AsN [Cm]; r²SCAN+rVV10; second-order elastic constant C44 1.6 GPa; second-order elastic constant C55 2.7 GPa; second-order elastic constant C66 30.1 GPa; second-order elastic constant C15 0.3 GPa; second-order elastic constant C25 -0.5 GPa; second-order elastic constant C35 0.2 GPa
calcium silver fluoride (Ca2Ag5F12) [#2]; r2SCAN; second-order elastic constant C24 -13.0 GPa; second-order elastic constant C25 4.8 GPa; second-order elastic constant C26 0.2 GPa; second-order elastic constant C34 -7.7 GPa; second-order elastic constant C35 5.2 GPa; second-order elastic constant C36 7.0 GPa
Ca6IrPt [P-31c]; r2SCAN; second-order elastic constant C11 42.1 GPa; second-order elastic constant C12 16.4 GPa; second-order elastic constant C13 18.2 GPa; second-order elastic constant C33 52.4 GPa; second-order elastic constant C44 16.2 GPa; second-order elastic constant C15 -0.3 GPa
cesium manganese vanadium oxide (Cs3Mn3V4O16) [#2]; r²SCAN+U; second-order elastic constant C24 -3.2 GPa; second-order elastic constant C25 1.5 GPa; second-order elastic constant C26 -0.2 GPa; second-order elastic constant C34 -5.2 GPa; second-order elastic constant C35 6.3 GPa; second-order elastic constant C36 -4.4 GPa
C28H12F4N4O2S2 [#2]; r²SCAN+rVV10; second-order elastic constant C44 7.9 GPa; second-order elastic constant C55 8.0 GPa; second-order elastic constant C66 4.8 GPa; second-order elastic constant C14 1.5 GPa; second-order elastic constant C15 -2.4 GPa; second-order elastic constant C16 0.9 GPa
manganese gold telluride (MnAuTe4) [#10]; r²SCAN+rVV10; second-order elastic constant C11 43.5 GPa; second-order elastic constant C12 22.3 GPa; second-order elastic constant C13 15.1 GPa; second-order elastic constant C22 105 GPa; second-order elastic constant C23 21.1 GPa; second-order elastic constant C33 45.8 GPa
magnesium chromium boride (MgCrB4) [#191]; r2SCAN; second-order elastic constant C11 522 GPa; second-order elastic constant C12 59.5 GPa; second-order elastic constant C13 22.2 GPa; second-order elastic constant C33 354 GPa; second-order elastic constant C44 99.5 GPa
C9H11ClN4 [P-1]; r²SCAN+rVV10; second-order elastic constant C44 3.8 GPa; second-order elastic constant C55 2.9 GPa; second-order elastic constant C66 3.8 GPa; second-order elastic constant C14 -0.5 GPa; second-order elastic constant C15 0.6 GPa; second-order elastic constant C16 1.2 GPa
NbPt2Cu [Pmmn]; r2SCAN; second-order elastic constant C44 77.0 GPa; second-order elastic constant C55 68.3 GPa; second-order elastic constant C66 64.6 GPa
BOS [#1]; r²SCAN+rVV10; second-order elastic constant C45 0.5 GPa; second-order elastic constant C46 0.2 GPa; second-order elastic constant C56 -3.3 GPa
Co3FeS8 [R-3]; r2SCAN; second-order elastic constant C11 231 GPa; second-order elastic constant C12 69.5 GPa; second-order elastic constant C13 71.9 GPa; second-order elastic constant C33 225 GPa; second-order elastic constant C44 83.3 GPa; second-order elastic constant C14 -2.3 GPa
LaY2Mg3Ir2Pt [#38]; r2SCAN; second-order elastic constant C11 126 GPa; second-order elastic constant C12 74.3 GPa; second-order elastic constant C13 80.2 GPa; second-order elastic constant C22 134 GPa; second-order elastic constant C23 64.1 GPa; second-order elastic constant C33 124 GPa